First-principles data

With r²SCAN, we obtain for monoclinic CaSc$_5$Se$_6$ (calcium scandium selenide) (C2/m) an unscreened plasma energy of the conduction electrons of 3.97 eV, a lowest bare plasma energy over all polarisations of 3.27 eV, a lowest plasmon frequency of 2.25 eV, an optical transparency window width ΔE above the plasmon of 0.00 eV, a −ε′/ε″ (633 nm) of 1.1 and a solar absorptance α$_s$ (opaque) of 43 %. With HSE06, we obtain for HfFeIrGa (F-43m) a theoretical band gap of 0.5 eV. With r²SCAN+SOC, we obtain for monoclinic C$_{15}$H$_{13}$N$_3$ (P2$_1$) a r²SCAN bandgap including SOC of 3.80 eV. Calculations on amorphous (SiO$_2$)$_{0.7}$(CaO)$_{0.3}$ with r²SCAN+rVV10 (remark: a learned potential made the glass) yield an isochoric specific heat capacity from harmonic phonons at 500 K of 0.930 J g⁻¹ K⁻¹ and an isochoric specific heat capacity from harmonic phonons at 600 K of 0.982 J g⁻¹ K⁻¹. With PBEsol, we obtain for a neutral Cu-on-As antisite defect in monoclinic CuAsO$_4$ (C2/c) (36-atom cell) a theoretical ε(lowest unoccupied) − ε(highest occupied) of 0.261 eV. With PBEsol, we obtain for orthorhombic CoAgPtNiAl$_4$ (Pmmm) a cell length a of 2.878 Å, a b of 5.875 Å, a unit cell dimension c of 6.264 Å, a ρ of 8.287 g/cm³ and an average distance from each atom to its closest neighbor of 2.520 Å. With r²SCAN+rVV10, we obtain for amorphous Ge$_{26}$Si$_7$P$_{14}$Te$_{53}$ (remark: a learned potential made the glass) a mass density of 4.94 g/cm³. Calculations on rhombohedral Lu$_2$(CN$_2$)$_3$ (lutetium carbodiimide) (R$\bar{3}$c) with r²SCAN yield a CBM effective mass of 2.10 m₀.